First-principles data

monoclinic Mg3Be4Te7 in P2_1, #4, Li on the Be site by r²SCAN, against HSE06's band edges => acceptor transition level of the dopant relative to the valence-band maximum 0.39 eV, energy separation between the deepest defect level and the nearest band edge 0.39 eV
tetragonal RbNa2SbO4 in I-42m, #121, (100) surface, 8.9 Å film by r²SCAN => computed smallest direct gap 3.121 eV
CuGa3As2Te2 in P-4m2 by r²SCAN => shear modulus 36 GPa, modulus of elasticity in tension 90 GPa
orthorhombic La2InTe in Cmcm, #63 by r²SCAN+rVV10 => average volume per atom 33.3 Å³ per atom
ZrCuSiAs-type LaZnAsO by HSE06 => lowest q = 0 optical phonon frequency ν_opt (minus sign if imaginary) 57.50 cm^-1
melt-quenched amorphous IGO (In:Ga = 74:26) by r²SCAN+rVV10 (remark: a learned potential made the glass) => 300 K min. thermal conductivity (Cahill-Pohl) 0.90 W m⁻¹ K⁻¹, high-temperature k_min from the Cahill model 1.0 W m⁻¹ K⁻¹, longitudinal speed of sound 4.90 km s⁻¹, S-wave velocity 2.53 km s⁻¹
orthorhombic SmInS3 in Pmc2_1, #26 by HSE06 (remark: 4f levels left out) => computed E_g^dir 2.35 eV, bandgap calculated with spin–orbit coupling (SOC) 2.20 eV
tetragonal BaZn2SnSi in I4mm, #107 by r²SCAN => D(E_F) 0.18 per eV per atom